Calculated properties

Q: What does r²SCAN give for SrCdAsH [P6_3mc, No. 186]?
A: The ω_max is 1275 cm⁻¹, the phonon band centre is 299 cm⁻¹, the Debye temperature from the mean phonon frequency is 574 K, the largest phonon band gap is 486 cm⁻¹, the ZPE is 55.6 meV atom⁻¹ and the gravimetric heat capacity at constant volume (298 K) is 0.294 J g⁻¹ K⁻¹.

Task: estimate the r²SCAN result for ZnAl3 [R-3m, No. 166].
Answer: Tc assuming an effective Coulomb repulsion μ* of 0.10 1.5 K and Tc assuming an effective Coulomb repulsion μ* of 0.16 0.29 K

Q: What does r²SCAN give for YMgNi2Ge2 [P-3m1, No. 164]?
A: The B0 is 112 GPa.

Task: estimate the r²SCAN result for Ta4Zn3 [P6/mmm, No. 191].
Answer: stiffness matrix element C11 378 GPa, stiffness matrix element C12 92.2 GPa, stiffness matrix element C13 95.5 GPa, stiffness matrix element C33 365 GPa and stiffness matrix element C44 95.6 GPa

Task: estimate the r²SCAN with HSE06 band edges result for Sr_Ca in Sr2CaWO6 [P2_1/c, No. 14] (remark: further charges may be stable).
Answer: N_unpaired (q = +2) 0.00, N_unpaired (q = +1) 1 and N_unpaired (q = 0) 0.00

Q: What does HSE06+SOC give for electron carriers in CuIn2PS2 [I-4m2, No. 119]?
A: The thermoelectric power (TEP) at 900 K with doping of 1e+18 per cubic centimetre is -379 uV/K, the thermoelectric power (TEP) at 900 K with doping of 1e+19 per cubic centimetre is -196 uV/K and the thermoelectric power (TEP) at 900 K with doping of 1e+20 per cubic centimetre is -71 uV/K.

Task: estimate the DD-RSH-CAM result for Cd_Ag in silver metaphosphate (AgPO3) [P2_1/c, No. 14].
Answer: (+/-) CTL above the VBM 4.96 eV and (+/-) CTL below the CBM 1.03 eV

Task: estimate the r²SCAN result for Sb_Ru in pyrite-type ruthenium(IV) oxide (1 in 8).
Answer: near-Fermi-level density of states (DOS, window half-width ≈ 0.4 eV) 0.553 states/eV per atom

Task: estimate the r²SCAN+SOC result for electrons in K(NH3)2NH2 [C2221].
Answer: thermoelectric power (TEP) at 900 K with doping of 1e+18 per cubic centimetre -542 uV/K, thermoelectric power (TEP) at 900 K with doping of 1e+19 per cubic centimetre -345 uV/K and thermoelectric power (TEP) at 900 K with doping of 1e+20 per cubic centimetre -162 uV/K

Q: What does r²SCAN give for the (201) surface of Sc2Mn3Al [C2]?
A: The surface energy σ is 1.8 J/m2.

Task: estimate the r²SCAN+U result for BaNd2NiO5 [Immm, No. 71] (at 300 K).
Answer: median free path ℓ of the phonons that carry heat 4.2 nm, median heat-carrier speed 2.5 km/s and median phonon lifetime (heat-carrying modes) 1.8 ps

Q: What does r²SCAN+SOC give for holes in alpha-Ga4GeO8 [C2/m] (remark: The holes are so heavy that they may hop rather than move in bands, which the calculation assumes)?
A: The thermoelectric power (TEP) at 900 K with doping of 1e+18 per cubic centimetre is 812 uV/K, the thermoelectric power (TEP) at 900 K with doping of 1e+19 per cubic centimetre is 613 uV/K, the thermoelectric power (TEP) at 900 K with doping of 1e+20 per cubic centimetre is 415 uV/K and the thermoelectric power (TEP) at 900 K with doping of 1e+21 per cubic centimetre is 219 uV/K.